r2SCAN meta-GGA run on Y2PdZn16 in R3m finished: energy above the convex hull = 0.0 meV atom⁻¹, atomization energy per atom = 2.22 eV per atom, N(E_F) = 0.33 per eV per atom, Sommerfeld constant without mass enhancement = 14.8 mJ/(mol K²), ρ = 7.52 g/cc
r2SCAN meta-GGA run on ZrCuSn in P63/mmc finished: energy above the convex hull = 20 meV atom⁻¹, atomization energy per atom = 4.69 eV per atom, N(E_F) = 0.33 per eV per atom, Sommerfeld constant without mass enhancement = 2.31 mJ/(mol K²), ρ = 8.14 g/cc, formation enthalpy with spin-orbit coupling = -0.413 eV per atom
r2SCAN meta-GGA run on Hf3Zr3CoGa2 in P-62m finished: energy above the convex hull = 62 meV atom⁻¹, atomization energy per atom = 5.55 eV per atom, N(E_F) = 0.92 per eV per atom, Sommerfeld constant without mass enhancement = 19.53 mJ/(mol K²), ρ = 9.58 g/cc, formation enthalpy with spin-orbit coupling = -0.376 eV per atom
r2SCAN meta-GGA run on Ba2CaPt in Pnna finished: energy above the convex hull = 21 meV atom⁻¹, atomization energy per atom = 3.54 eV per atom, N(E_F) = 0.43 per eV per atom, Sommerfeld constant without mass enhancement = 4.00 mJ/(mol K²), ρ = 4.68 g/cc, formation enthalpy with spin-orbit coupling = -0.552 eV per atom
r2SCAN meta-GGA run on CoFeN2 in R3m finished: energy above the convex hull = 139 meV atom⁻¹, atomization energy per atom = 4.72 eV per atom, N(E_F) = 0.52 per eV per atom, Sommerfeld constant without mass enhancement = 4.92 mJ/(mol K²), ρ = 5.79 g/cc
r2SCAN+rVV10 run on Tl2CrUSe4 in P2/m finished: energy above the convex hull = 60 meV atom⁻¹, atomization energy per atom = 4.07 eV per atom, N(E_F) = 0.29 per eV per atom, Sommerfeld constant without mass enhancement = 5.44 mJ/(mol K²), ρ = 7.90 g/cc, formation enthalpy with spin-orbit coupling = -0.874 eV per atom
r2SCAN meta-GGA run on U2PtAl3 in P63/mmc finished: energy above the convex hull = 0.0 meV atom⁻¹, atomization energy per atom = 5.16 eV per atom, N(E_F) = 0.90 per eV per atom, Sommerfeld constant without mass enhancement = 12.72 mJ/(mol K²), ρ = 11.17 g/cc, formation enthalpy with spin-orbit coupling = -0.607 eV per atom
r2SCAN meta-GGA run on Ca2Y3Sn4 in P21/c finished: energy above the convex hull = 0.0 meV atom⁻¹, atomization energy per atom = 4.13 eV per atom, N(E_F) = 0.29 per eV per atom, Sommerfeld constant without mass enhancement = 6.21 mJ/(mol K²), ρ = 5.15 g/cc, formation enthalpy with spin-orbit coupling = -0.847 eV per atom
r2SCAN meta-GGA run on La2CrN3 in Immm finished: energy above the convex hull = 43 meV atom⁻¹, atomization energy per atom = 5.55 eV per atom, N(E_F) = 0.22 per eV per atom, Sommerfeld constant without mass enhancement = 3.12 mJ/(mol K²), ρ = 6.73 g/cc
r2SCAN meta-GGA run on KCoTaSe3 in P21/m finished: energy above the convex hull = 24 meV atom⁻¹, atomization energy per atom = 4.44 eV per atom, N(E_F) = 0.14 per eV per atom, Sommerfeld constant without mass enhancement = 1.92 mJ/(mol K²), ρ = 6.20 g/cc, formation enthalpy with spin-orbit coupling = -0.922 eV per atom
r2SCAN meta-GGA run on Ba2Pt4ZnSn3 in P-4m2 finished: energy above the convex hull = 39 meV atom⁻¹, atomization energy per atom = 4.62 eV per atom, N(E_F) = 0.52 per eV per atom, Sommerfeld constant without mass enhancement = 12.3 mJ/(mol K²), ρ = 10.4 g/cc, formation enthalpy with spin-orbit coupling = -0.779 eV per atom
r2SCAN+rVV10 run on AgSnSeS in P4mm finished: energy above the convex hull = 102 meV atom⁻¹, atomization energy per atom = 3.38 eV per atom, N(E_F) = 0.30 per eV per atom, Sommerfeld constant without mass enhancement = 2.88 mJ/(mol K²), ρ = 6.13 g/cc, formation enthalpy with spin-orbit coupling = -0.267 eV per atom